First-principles data

Formula; Space group; Method; Result
BiGaSe₄; Cmmm, orthorhombic; SevenNet-l3i5 (machine-learned potential); "unit cell volume (Z = 2) 335.5 Å³; volume per atom 27.96 Å³"
Ta7Rh6; R-3m; MACE-MPA-0 (machine-learned potential); conventional cell volume (hexagonal axes, 39 atoms) 633.1 Å³
MnAuS₂; P2/c, monoclinic; PBEsol; "cell volume (8 atoms) 130.7 Å³; volume per atom 16.34 Å³"
Pd₇LaAs₂; I4/mmm, tetragonal; PBEsol; "unit cell volume 341.9 Å³; number of formula units Z 2"
KGaGeO4; P31c; r2SCAN; "cell volume (14 atoms) 221.1 Å³; volume per atom 15.79 Å³"
AuKTeSe₂; C2/c, monoclinic; r2SCAN; unit cell volume (20 atoms) 621.3 Å³
CaMoO4; P4/nbm; r2SCAN; "volume of the unit cell 154.3 Å³; number of atoms in the cell 12; volume per atom 12.86 Å³"
Pd₄RuTa; F-43m, cubic; PBEsol; "volume of the unit cell 363.9 Å³; number of atoms in the cell 24"